Task: estimate the GGA-PBEsol result for BaMoS$_{4}$ (No. 88).
Answer: lowest optical phonon frequency at Γ (imaginary shown as negative) -33.68 1/cm

Task: estimate the r²SCAN with HSE06 band edges result for the ScSi/ZnTe(110) metal-semiconductor junction (remark: this method failed a lab check: a barrier's change between two contacts on one III–V crystal; this method failed a lab check: a barrier's change between two nitrides or other such compounds on Si or Ge).
Answer: barrier height Φ$_{Bn}$ 0.83 eV and barrier height Φ$_{Bp}$ 1.13 eV

Q: What does r²SCAN give for AuFePt$_{4}$ (No. 123)?
A: The interband part of Im ε(ω) at a photon energy of 0.5 eV is 63, the interband part of Im ε(ω) at a photon energy of 0.75 eV is 57, the interband part of Im ε(ω) at a photon energy of 1 eV is 46, the interband part of Im ε(ω) at a photon energy of 1.25 eV is 38, the interband part of Im ε(ω) at a photon energy of 1.5 eV is 34 and the interband part of Im ε(ω) at a photon energy of 2 eV is 23.

Q: What does HSE give for the (10$\bar{1}$0) facet of silver aluminate (No. 194) (7.5 Å film)?
A: The specific surface energy is 0.83 J m-2.

Task: estimate the r²SCAN + spin-orbit coupling result for Al$_{3}$As$_{4}$Ga (No. 215).
Answer: Seebeck coefficient S (undoped, DOS scattering, 900 K) -753 μV K⁻¹

Q: What does r²SCAN give for Fe$_{2}$SnV (No. 225)?
A: The dω_max/dP is 2.7 cm-1/GPa, the γ$_{i}$ of the highest-frequency mode is 1.73, the minimum phonon Gruneisen parameter with a low-frequency cutoff of 50 cm-1 is 1.73 and the bulk modulus is 149 GPa.

Q: What does PBEsol+DMFT at 600 K with a fixed double counting give for AlMnOsTi (No. 216) (double counting: fixed, bands: pbesol, kelvin: 600)?
A: The relative DMFT spectral weight of the magnetic ions at the poorer gap edge (taken as 0 for no gap or a gap set by a wide band) is 0.00 %.

Q: What does r²SCAN with HSE06 band edges give for Pm on Ga's site in Ga2SiSe (I-42d) (in the growth that favours it most)?
A: The energy of formation for net charge +2 with the electron chemical potential at the VBM is 2.43 eV, the energy of formation for net charge +1 with the electron chemical potential at the VBM is 2.97 eV, the energy of formation for net charge 0 with the electron chemical potential at the VBM is 3.13 eV, the energy of formation for net charge -1 with the electron chemical potential at the VBM is 5.14 eV and the energy of formation for net charge -2 with the electron chemical potential at the VBM is 7.33 eV.

Q: What does r²SCAN give for LaPd$_{5}$Si$_{2}$Y (No. 123)?
A: The interband part of Im ε(ω) at a photon energy of 0.5 eV is 39, the interband part of Im ε(ω) at a photon energy of 0.75 eV is 48, the interband part of Im ε(ω) at a photon energy of 1 eV is 30, the interband part of Im ε(ω) at a photon energy of 1.25 eV is 25, the interband part of Im ε(ω) at a photon energy of 1.5 eV is 29 and the interband part of Im ε(ω) at a photon energy of 2 eV is 28.

Q: What does r²SCAN+rVV10 with HSE06 band edges give for Se on the Zn site in SeTe$_{2}$Zn$_{3}$ (No. 9) (site 4a at 0.03 0.42 0.02) (remark: further charges may be stable)?
A: The photoluminescence linewidth at room temperature for recombination of a valence-band hole with the defect in charge state -2 is 0.39 eV.

Q: What does r²SCAN+rVV10 give for AgK$_{2}$LiTe$_{2}$ (No. 72)?
A: The formation energy per atom is -0.99 eV per atom.

Q: What does r²SCAN+rVV10 with HSE06 band edges give for a substitutional Tm impurity at the Mg site in magnesium antimonide (No. 164) (site 1a at 0 0 0) (remark: 4f levels left out)?
A: The transition level ε(+1/0) measured from the VBM is 0.59 eV and the transition level ε(+1/0) measured down from the CBM is 0.03 eV.